Computed values

Formula, Space group, Functional, Remark, Result
Zr8Ge2C7, R-3m, r2SCAN, -, "volume of the conventional unit cell (hexagonal axes, Z = 3) 731.3 Å³; volume per atom 14.34 Å³"
ZrSSe, R3m, rev-vdW-DF2, -, "volume of the conventional unit cell (hexagonal axes, 36 atoms) 875.2 Å³; volume per atom 24.31 Å³"
Mg3CdS4, P-43m, PBEsol+D3(BJ), -, volume of the conventional unit cell 183.4 Å³; number of formula units Z 1; volume per atom 22.92 Å³
cerussite (lead carbonate), Pnma, r²SCANh, -, volume of the conventional unit cell (20 atoms) 268.6 Å³
MnFeCo3Ni3, P-4m2, SevenNet-0 (machine-learned potential), -, volume of the conventional unit cell 87.63 Å³; number of atoms in the cell 8
wurtzite indium phosphide, P63mc, HSE06, -, volume of the conventional unit cell 102.6 Å³; number of atoms in the cell 4
Sc4SeS2, R-3m, r2SCAN, -, volume of the conventional unit cell (hexagonal axes) 415.8 Å³; number of formula units Z 3; volume per atom 19.80 Å³
CaCoF5, C2/m, PBEsol, -, volume of the conventional unit cell 202.6 Å³; number of formula units Z 2
Cs3BaGe2Br9, P-3m1, r²SCAN+rVV10, -, volume of the conventional unit cell 567.8 Å³; number of atoms in the cell 15
Ta3TiMn8Ga4, Pm-3m, PET-OMat-S (machine-learned potential), -, volume of the conventional unit cell 212.4 Å³; number of atoms in the cell 16
Mg3RuPd2In2Ge, Amm2, SOGGA, -, volume of the conventional unit cell 309.6 Å³; number of formula units Z 2
Sc2Ni2Te, P-6m2, PBEsol, -, volume of the conventional unit cell 93.91 Å³; number of atoms in the cell 5
ZnNi4Mn7F24, P312, r²SCAN+U, -, volume of the conventional unit cell 433.8 Å³; number of atoms in the cell 36
MgHg2Zn2Se5, I-4m2, PBEsol, -, volume of the conventional unit cell 512.8 Å³; number of formula units Z 2
Nb2Se8ICl, P1, r²SCAN+D3(BJ), -, volume of the conventional unit cell 306.4 Å³; number of formula units Z 1; volume per atom 25.53 Å³
Y2Co5B2, Cmcm, r2SCAN, -, volume of the conventional unit cell 886.3 Å³; number of formula units Z 8
Y3Pt12Al, P4/mmm, r2SCAN, -, volume of the conventional unit cell (16 atoms) 265.3 Å³
Ba2Zn2SnAs4, C2/m, r²SCAN+rVV10, -, volume of the conventional unit cell (Z = 2) 456.3 Å³; volume per atom 25.35 Å³
V2Co, I4/mcm, HSE06, -, volume of the conventional unit cell 146.0 Å³; number of atoms in the cell 12
MnRhNiGe, F-43m, PBEsol, -, volume of the conventional unit cell 204.4 Å³; number of atoms in the cell 16; volume per atom 12.77 Å³
CSi3, P-3m1, PBEsol, -, volume of the conventional unit cell (Z = 2) 115.9 Å³; volume per atom 14.48 Å³
La5Pd2Sn, I4/mcm, r2SCAN, -, volume of the conventional unit cell (Z = 4) 958.4 Å³
MnCoPt6, P4/mmm, r2SCAN, -, volume of the conventional unit cell (8 atoms) 117.8 Å³
ordered Hf0.5Zr0.5Si0.5Ge0.5O4, I-4m2, PBE, -, volume of the conventional unit cell 277.9 Å³; number of atoms in the cell 24
Sc2TeS2, Fddd, r2SCAN, -, volume of the conventional unit cell 1956 Å³; number of atoms in the cell 80; volume per atom 24.45 Å³
YZnIn2, P4/nmm, PBEsol, -, volume of the conventional unit cell 177.9 Å³; number of formula units Z 2
HoRh3C, Pm-3m, r2SCAN, -, volume of the conventional unit cell 70.85 Å³; number of atoms in the cell 5
Li3Nb4VO12, P1, r²SCAN+U, -, volume of the conventional unit cell 214.8 Å³; number of formula units Z 1; volume per atom 10.74 Å³
MgCdSn2O6, R3, HSE06, -, volume of the conventional unit cell (hexagonal axes) 353.7 Å³; number of formula units Z 3
C26H34N4, P-1, r²SCAN+D3(BJ), doubtful: the cell isn't fully relaxed, volume of the conventional unit cell 505.1 Å³; number of atoms in the cell 64; volume per atom 7.893 Å³
ZnTiV(PO4)3, Cc, r²SCAN+U, -, volume of the conventional unit cell (72 atoms) 868.3 Å³
NaLi3Cl4, Imm2, PBEsol, -, volume of the conventional unit cell 338.3 Å³; number of formula units Z 2